{"formula": "K3SnGe2Br9", "sg": "P-3m1", "case": "119Sn Mössbauer spectroscopy", "xc": "r2SCAN+rVV10", "Sn isomer shift relative to CaSnO3 or SnO2 [mm/s]": 3.94, "Sn Mössbauer ΔE_Q [mm/s]": 0.11, "tin electric field gradient (V_zz) [×10²¹ V/m²]": -1.30, "η of the EFG at Sn": 0.00}
{"formula": "Ag4TiSe4", "sg": "I-42m", "case": "free carriers (electrons)", "xc": "r2SCAN + SOC", "remark": "The undoped crystal's own electrons and holes change the coefficient by 10 μV/K or more up to 10¹⁸ per cm³ at 900 K, and the second set's often at heavier doping and lower temperature too. Those values hang on the gap, and on giving electrons and holes the same relaxation time. r2SCAN usually makes a gap too narrow", "maximum PF/τ at 300 K [×10¹⁰ W/(m K² s)]": 7.0, "maximum PF/τ at 600 K [×10¹⁰ W/(m K² s)]": 12, "maximum PF/τ at 900 K [×10¹⁰ W/(m K² s)]": 15}
{"formula": "Co3Pd", "sg": "P4/mmm", "case": "neutral boron in an interstitial position, 32-site supercell", "xc": "DFT (PBEsol)", "remark": "doubtful", "net magnetic moment of the simulation cell (spin only) [μB]": 41.22}
{"formula": "MnPt", "sg": "Amm2", "xc": "optPBE-vdW", "remark": "not the ground state; doubtful: it includes the strain energy of another functional's geometry", "E_form [eV per atom]": -0.19}
{"formula": "melt-quenched amorphous (SiO2)0.75(La2O3)0.15(B2O3)0.1", "xc": "r2SCAN+rVV10", "remark": "a learned potential made the glass; this method failed its lab check; its conductivities tend to be low", "κ_AF(600 K) [W/(m K)]": 0.767}
{"formula": "MnOF", "sg": "R-3m", "xc": "r2SCAN+U shifted to the HSE06 gap", "index of refraction at 589 nm for light polarized perpendicular to the c-axis": 2.54, "n (E ∥ c, λ = 589 nm)": 2.40}
{"formula": "melt-quenched amorphous (Ta2O5)0.238(TiO2)0.371(SiO2)0.305(Nb2O5)0.086", "xc": "r2SCAN with HSE06's shift", "remark": "a learned potential made the glass", "computed E_Tauc [eV]": 4.511, "index of refraction at 633 nm": 2.015}
{"formula": "Gd5Y3O12", "sg": "I2_12_12_1", "xc": "r2SCAN meta-GGA", "bulk modulus [GPa]": 144}
{"formula": "MgGa2VO6", "sg": "P1", "xc": "r2SCAN+U", "pressure coefficient of the band gap dE_g/dP [meV/GPa]": -9.3, "computed band gap volume deformation potential [eV]": 1.85, "computed volume deformation potential of the minimum direct band gap [eV]": 1.65, "logarithmic volume derivative of the magnetic moment": 0.39, "bulk modulus [GPa]": 198}
{"formula": "C15H10BrFO", "sg": "P-1", "xc": "r2SCAN+rVV10", "E(VB) − E(VB−1) [eV]": 0.07}
{"formula": "LiAgMgBr4", "sg": "Imma", "xc": "r2SCAN+rVV10", "E(VB) − E(VB−1) [eV]": 0.00}
{"formula": "Ca2Pt3CuSb4", "sg": "P-4m2", "xc": "r2SCAN meta-GGA", "calcium electric field gradient (V_zz) [×10²¹ V/m²]": 0.64, "η of the EFG at Ca": 0.66, "absolute value of eQV_zz/h at the calcium nucleus [MHz]": 0.632, "maximum calcium nuclear quadrupole resonance (NQR) frequency [MHz]": 0.129, "copper electric field gradient (V_zz) [×10²¹ V/m²]": -0.93, "η of the EFG at Cu": 0.00}
{"formula": "SrSi2-type BaSi2", "xc": "HSE06 hybrid DFT", "lattice parameter a [angstrom]": 6.711, "density [g/cm³]": 4.252, "avg. NN distance r_NN [angstrom]": 2.754, "shortest Ba nearest-neighbour distance [angstrom]": 3.378, "longest center-to-vertex distance in the Ba coordination polyhedron [angstrom]": 3.408, "experimental value": "a = 6.715 Å (cubic SrSi2 type, metastable phase); BaSi2 (orthorhombic BaSi2 type, Pnma): density 3.68 g/cm³"}
{"formula": "Zr4RuPd", "sg": "P4/mmm", "case": "neutral antisite palladium on the ruthenium sublattice, 24-site supercell", "xc": "r2SCAN meta-GGA", "mean radial displacement of the defect's first coordination shell (positive outward) [angstrom]": 0.031, "max. displacement of host atoms [angstrom]": 0.031}
{"formula": "LaPdCu2Ga2", "sg": "Cmmm", "xc": "r2SCAN meta-GGA", "bulk modulus [GPa]": 108}
{"formula": "La2Au", "sg": "C2/m", "xc": "r2SCAN meta-GGA", "hyperbolic bandwidth [eV]": 0.00, "⟨ε_2^inter⟩ (800–2500 nm)": 53}
{"formula": "Zr8Bi2S", "sg": "C2/m", "xc": "r2SCAN meta-GGA", "real part ε_1 of the complex permittivity for 633 nm light": 3.5, "imaginary part of the dielectric constant at a wavelength of 633 nm": 21}
{"formula": "BaCo10As6", "sg": "Pnma", "xc": "r2SCAN meta-GGA", "barium electric field gradient (V_zz) [×10²¹ V/m²]": -6.67, "η of the EFG at Ba": 0.88, "absolute value of eQV_zz/h at the barium nucleus [MHz]": 38.1, "maximum barium nuclear quadrupole resonance (NQR) frequency [MHz]": 21.4}
{"formula": "MgMn2O4", "sg": "I4_1/a", "xc": "r2SCAN+U", "single-crystal elastic constant C11 [GPa]": 247, "single-crystal elastic constant C12 [GPa]": 93.9, "single-crystal elastic constant C13 [GPa]": 137, "single-crystal elastic constant C33 [GPa]": 222, "single-crystal elastic constant C44 [GPa]": 90.0, "single-crystal elastic constant C66 [GPa]": 32.4}
{"formula": "Na4HgP2", "sg": "R-3m", "xc": "r2SCAN+rVV10", "single-crystal elastic constant C11 [GPa]": 51.4, "single-crystal elastic constant C12 [GPa]": 12.7, "single-crystal elastic constant C13 [GPa]": 11.4, "single-crystal elastic constant C33 [GPa]": 73.0, "single-crystal elastic constant C44 [GPa]": 7.2, "single-crystal elastic constant C14 [GPa]": -2.6}
{"formula": "PdCuAg4", "sg": "C2/m", "xc": "r2SCAN meta-GGA", "V/N [Å3/atom]": 15.9}
{"formula": "Ba2B4Se13", "sg": "P2_1/c", "xc": "r2SCAN shifted to the HSE06 gap", "computed onset–gap separation (E_onset − E_gap) [eV]": 0.23, "direct absorption onset at α = 10 μm⁻¹ [eV]": 3.01, "absorption coefficient at 589 nm from direct transitions [per μm]": 0.00, "η_max of an ideal 0.5 μm thick solar cell (direct transitions only) [%]": 11.6}
{"formula": "KUS3", "sg": "Cmcm", "xc": "r2SCAN meta-GGA", "E_form [eV per atom]": -1.64}
{"formula": "orthorhombic NiSi(011)/trigonal AgScSe2(10-10) interface", "xc": "r2SCAN+rVV10", "shortest nearest-neighbour distance across the interface [angstrom]": 2.27, "dipole potential step across the interface [eV]": -0.48}